DFT-r2SCAN gives orthorhombic TaNbMo8 (Cmmm) a theoretical bandgap of 0.00 eV. DFT-r2SCAN gives cubic YPd2Bi (Fm-3m) a wavelength of the dip in reflectivity of 420 nm and a R at the reflectance dip of 31 %.